Simulation summary

Formula  Symmetry  Method  Calculated smallest direct gap [eV]
InGa2AsP2  I-4m2  MS-B86bl  0.920